DFT results

AgMn2TlTe4 (space group I-42m) was studied in MS0, where its cell volume V equals 516.9 Å³ and its number of formula units Z equals 2.